First-principles data

compound & symmetry & system & functional & theoretical band gap [eV] & experiment \\
\hline
Ag$_{2}$CeBaCl$_{8}$ & P$\bar{1}$ & - & r2SCAN+rVV10 & 0.4 & - \\
NiZnP & I4/mmm & at the lattice parameters of MgNiP & HSE06 & 0.0 & - \\
K2RuI6 & Fm-3m & - & PBEsol+DMFT & 0.0 & - \\
Ni4PdPt4 & I4/mmm & - & HSE06 & 0.0 & - \\
magnesium silicon phosphide (MgSiP$_{2}$) & Cm & - & optB88-vdW & 0.3 & MgSiP2 (chalcopyrite, I-42d): band gap = 2.03 eV \\
In$_{3}$GaAs$_{2}$Bi$_{2}$ & Pmm2 & at the lattice parameters of In$_{3}$GaAs$_{2}$Sb$_{2}$ & MS-PBEl & 0.0 & - \\
B2 MnNi & Pm$\bar{3}$m & -1.6% uniaxial strain parallel to [110] & rSCAN & 0.0 & unstrained MnNi (L1_0, P4/mmm): band gap = 0 eV (a metal, no gap) \\
TaCrSr$_{2}$O$_{6}$ & I4/m & - & HSE06 & 3.9 & - \\
BaAu5In & I-4m2 & - & HSE06 & 0.0 & - \\
KBeSbSe3 & P21/m & - & HSE06 & 2.1 & - \\
wurtzite cadmium sulphide & - & structure from r2SCAN with the rVV10 vdW correction & PBE0 & 2.9 & band gap = 2.42 eV (hexagonal) \\
Ga$_{4}$Ni$_{5}$Mn & P4/mmm & at the lattice parameters of MnNi$_{5}$Al$_{4}$ & r2SCAN & 0.0 & - \\
Mg2HgZn3Te6 & P3m1 & - & TASK & 1.6 & - \\
V$_{3}$Pb$_{4}$AgO$_{12}$ & P$\bar{3}$ & - & HSE06 & 3.9 & - \\
AgCd$_{2}$Y$_{3}$ & P4/mmm & - & r2SCAN & 0.0 & - \\
GeSb$_{2}$Se$_{2}$Te$_{2}$ & R$\bar{3}$m & - & HSE06 & 0.0 & - \\